DFT results

At the DFT (r2SCAN) level, Mo12PtSi3 (space group Pmmm) shows a real dielectric function ε_1(633 nm) of -1.3 and a dielectric loss factor ε″ at 633 nm wavelength of 38. At the r2SCAN+rVV10 level, Ca3PdSn3Bi2 (space group P-62m) shows a real dielectric function ε_1(633 nm) of 0.17 and a dielectric loss factor ε″ at 633 nm wavelength of 16. According to DFT (r2SCAN), Ca2Pd7ZnP3 (space group I-4m2) has a real dielectric function ε_1(633 nm) of 0.26 and a dielectric loss factor ε″ at 633 nm wavelength of 14. At the DFT (r2SCAN) level, Zr2Pt2Zn3 (space group C2/m) shows a real dielectric function ε_1(633 nm) of -2.9 and a dielectric loss factor ε″ at 633 nm wavelength of 19. According to DFT (r2SCAN), La2VZnN (space group P4/mmm) has a real dielectric function ε_1(633 nm) of 0.25 and a dielectric loss factor ε″ at 633 nm wavelength of 19. According to DFT (r2SCAN), Ba2Zn4In3Sn (space group P-4m2) has a real dielectric function ε_1(633 nm) of -3.2 and a dielectric loss factor ε″ at 633 nm wavelength of 19. At the DFT (r2SCAN) level, Ca8Pd2Sn (space group C2/m) shows a real dielectric function ε_1(633 nm) of -5.8 and a dielectric loss factor ε″ at 633 nm wavelength of 11. At the DFT (r2SCAN) level, Ca3AgIn2 (space group Cmmm) shows a real dielectric function ε_1(633 nm) of -6.0 and a dielectric loss factor ε″ at 633 nm wavelength of 8.7. At the DFT (r2SCAN) level, Ba2Pt4Ge3As (space group P-4m2) shows a real dielectric function ε_1(633 nm) of -6.7 and a dielectric loss factor ε″ at 633 nm wavelength of 15. According to r2SCAN+rVV10, La4Ag5Sb7 (space group I-42m) has a real dielectric function ε_1(633 nm) of 6.6 and a dielectric loss factor ε″ at 633 nm wavelength of 16. At the DFT (r2SCAN) level, Y2CuSi3 (space group P6/mmm) shows a real dielectric function ε_1(633 nm) of 2.8 and a dielectric loss factor ε″ at 633 nm wavelength of 26. According to DFT (r2SCAN), SrNiGe3 (space group I4mm) has a real dielectric function ε_1(633 nm) of 5.4 and a dielectric loss factor ε″ at 633 nm wavelength of 21. According to DFT (r2SCAN), TiTa3Mn2 (space group P4/mmm) has a real dielectric function ε_1(633 nm) of 3.5 and a dielectric loss factor ε″ at 633 nm wavelength of 31. At the DFT (r2SCAN) level, Ca2In8Al (space group P4/mmm) shows a real dielectric function ε_1(633 nm) of -23 and a dielectric loss factor ε″ at 633 nm wavelength of 18. According to DFT (r2SCAN), CaPdCuZn (space group R3m) has a real dielectric function ε_1(633 nm) of -6.3 and a dielectric loss factor ε″ at 633 nm wavelength of 4.1. According to DFT (r2SCAN), HfNiRhIn (space group F-43m) has a real dielectric function ε_1(633 nm) of 3.8 and a dielectric loss factor ε″ at 633 nm wavelength of 12. According to r2SCAN+rVV10, La4SiAs2S (space group P2/m) has a real dielectric function ε_1(633 nm) of 5.2 and a dielectric loss factor ε″ at 633 nm wavelength of 8.0. At the DFT (r2SCAN) level, Ba2TaNbO6 (space group Fm-3m) shows a real dielectric function ε_1(633 nm) of -0.68 and a dielectric loss factor ε″ at 633 nm wavelength of 0.83. According to DFT (r2SCAN), Ti5Ta2Co2Zn (space group P4/mbm) has a real dielectric function ε_1(633 nm) of 1.4 and a dielectric loss factor ε″ at 633 nm wavelength of 26. According to DFT (r2SCAN), RhPd2PtGe2 (space group Pmc21) has a real dielectric function ε_1(633 nm) of 0.93 and a dielectric loss factor ε″ at 633 nm wavelength of 21. According to DFT (r2SCAN), IrPt3 (space group P4/nmm) has a real dielectric function ε_1(633 nm) of -27 and a dielectric loss factor ε″ at 633 nm wavelength of 24. At the DFT (r2SCAN) level, Na5Sn2 (space group R-3m) shows a real dielectric function ε_1(633 nm) of 13 and a dielectric loss factor ε″ at 633 nm wavelength of 17. At the DFT (r2SCAN) level, Ca8Rh2Au3 (space group Cmmm) shows a real dielectric function ε_1(633 nm) of -8.2 and a dielectric loss factor ε″ at 633 nm wavelength of 13. According to DFT (r2SCAN), Fe3RhO (space group Pm-3m) has a real dielectric function ε_1(633 nm) of 1.4 and a dielectric loss factor ε″ at 633 nm wavelength of 23.